First-principles data

When the Mn-Ni-Ir compound Mn$_2$Ni$_3$Ir$_3$ in Pmmm is calculated with DFT (r2SCAN), the permittivity at 633 nm (ε1) is -6.0 and the permittivity at 633 nm (ε2) is 34.
When the Zr-Ti-Co compound ZrTiCo in P2$_1$/m is calculated with DFT (r2SCAN), the permittivity at 633 nm (ε1) is 1.4 and the permittivity at 633 nm (ε2) is 22.
When the Zr-Ni-Pt compound ZrNi$_2$Pt in Cmcm is calculated with DFT (r2SCAN), the permittivity at 633 nm (ε1) is 7.9 and the permittivity at 633 nm (ε2) is 33.
When the La-Mg-Pd-Sn compound LaMgPdSn$_2$ in I-4m2 is calculated with DFT (r2SCAN), the permittivity at 633 nm (ε1) is 1.9 and the permittivity at 633 nm (ε2) is 18.
When the Zn-Sn compound ZnSn$_2$ in Fm-3m is calculated with DFT (r2SCAN), the permittivity at 633 nm (ε1) is -31 and the permittivity at 633 nm (ε2) is 8.0.
When Mo4Zn5 in I4/mmm is calculated with DFT (r2SCAN), the permittivity at 633 nm (ε1) is 6.6 and the permittivity at 633 nm (ε2) is 23.
When NPTi$_3$ in Cmcm is calculated with DFT (r2SCAN), the permittivity at 633 nm (ε1) is -2.2 and the permittivity at 633 nm (ε2) is 23.
When the scandium manganese silicide Sc$_2$MnSi$_2$ in P4/mbm is calculated with DFT (r2SCAN), the permittivity at 633 nm (ε1) is 5.1 and the permittivity at 633 nm (ε2) is 14.
When Ba3Au4Zn2In2 in P-3m1 is calculated with DFT (r2SCAN), the permittivity at 633 nm (ε1) is -6.6 and the permittivity at 633 nm (ε2) is 13.
When cubic perovskite O$_3$RuSr is calculated with DFT (r2SCAN), the permittivity at 633 nm (ε1) is 2.3 and the permittivity at 633 nm (ε2) is 0.76.
We ran DFT (r2SCAN) on the Y-Rh-Bi compound Y$_4$Rh$_7$Bi$_6$ in Im-3m and found that its permittivity at 633 nm (ε1) is 1.4 and its permittivity at 633 nm (ε2) is 18.
When the lanthanum platinum silver antimonide La$_2$Pt$_4$AgSb$_3$ in P-4m2 is calculated with DFT (r2SCAN), the permittivity at 633 nm (ε1) is 4.3 and the permittivity at 633 nm (ε2) is 15.
We ran DFT (r2SCAN) on HfOs$_2$ Laves phase and found that its permittivity at 633 nm (ε1) is 0.42 and its permittivity at 633 nm (ε2) is 35.
When CaFe2Al in Pmma is calculated with DFT (r2SCAN), the permittivity at 633 nm (ε1) is -3.4 and the permittivity at 633 nm (ε2) is 17.
We ran DFT (r2SCAN) on the hafnium zinc germanide Hf$_2$ZnGe$_4$ in Cmcm and found that its permittivity at 633 nm (ε1) is 5.7 and its permittivity at 633 nm (ε2) is 29.
When the Y-Cu-Ga compound YCu$_2$Ga in P6$_3$/mmc is calculated with DFT (r2SCAN), the permittivity at 633 nm (ε1) is 3.9 and the permittivity at 633 nm (ε2) is 12.
We ran DFT (r2SCAN) on the Ti-Mn-Ir compound Ti$_4$Mn$_3$Ir in Pmmm and found that its permittivity at 633 nm (ε1) is 5.0 and its permittivity at 633 nm (ε2) is 24.
When the Ba-Ag-Au compound BaAg$_3$Au in I4mm is calculated with DFT (r2SCAN), the permittivity at 633 nm (ε1) is -7.1 and the permittivity at 633 nm (ε2) is 9.5.
We ran DFT (r2SCAN) on the Mg-Ag-Ga compound Mg$_3$Ag$_4$Ga$_2$ in C2/m and found that its permittivity at 633 nm (ε1) is -11 and its permittivity at 633 nm (ε2) is 27.
We ran DFT (r2SCAN) on the La-Mg-Ni-Zn compound La$_2$Mg$_3$Ni$_2$Zn in Cm and found that its permittivity at 633 nm (ε1) is -3.2 and its permittivity at 633 nm (ε2) is 27.
We ran DFT (r2SCAN) on Hf2C in Pnma and found that its permittivity at 633 nm (ε1) is 1.2 and its permittivity at 633 nm (ε2) is 11.
We ran DFT (r2SCAN) on the Y-Mg-Fe compound Y$_2$Mg$_2$Fe in I4/mmm and found that its permittivity at 633 nm (ε1) is -5.3 and its permittivity at 633 nm (ε2) is 17.
We ran DFT (r2SCAN) on the scandium rhodium aluminum germanide Sc$_3$RhAl$_3$Ge$_2$ in P-62m and found that its permittivity at 633 nm (ε1) is 11 and its permittivity at 633 nm (ε2) is 20.
When SrLaY2Ru in P4/mmm is calculated with DFT (r2SCAN), the permittivity at 633 nm (ε1) is -0.73 and the permittivity at 633 nm (ε2) is 13.
We ran DFT (r2SCAN) on the La-Sn compound La$_5$Sn$_{11}$ in Immm and found that its permittivity at 633 nm (ε1) is -3.2 and its permittivity at 633 nm (ε2) is 19.
We ran DFT (r2SCAN) on the Ca-Ni-Cu compound CaNi$_4$Cu in P-6m2 and found that its permittivity at 633 nm (ε1) is -9.2 and its permittivity at 633 nm (ε2) is 20.
When the lanthanum iridium platinum antimonide La$_2$IrPt$_3$Sb$_4$ in P-4m2 is calculated with DFT (r2SCAN), the permittivity at 633 nm (ε1) is 1.2 and the permittivity at 633 nm (ε2) is 16.
We ran DFT (r2SCAN) on the La-Ni-Pt compound La$_3$NiPt$_3$ in Imm2 and found that its permittivity at 633 nm (ε1) is 1.2 and its permittivity at 633 nm (ε2) is 17.
We ran DFT (r2SCAN) on the strontium molybdenum nitride Sr$_2$Mo$_2$N$_5$ in Pmm2 and found that its permittivity at 633 nm (ε1) is 7.0 and its permittivity at 633 nm (ε2) is 3.6.
We ran DFT (r2SCAN) on Rh4Zn2GaSn in P4/mmm and found that its permittivity at 633 nm (ε1) is 4.1 and its permittivity at 633 nm (ε2) is 19.
When the Ru-Ir compound RuIr$_3$ in I4/mmm is calculated with DFT (r2SCAN), the permittivity at 633 nm (ε1) is -24 and the permittivity at 633 nm (ε2) is 41.
When the Mg-Ni compound Mg$_8$Ni in I4/mmm is calculated with DFT (r2SCAN), the permittivity at 633 nm (ε1) is -30 and the permittivity at 633 nm (ε2) is 24.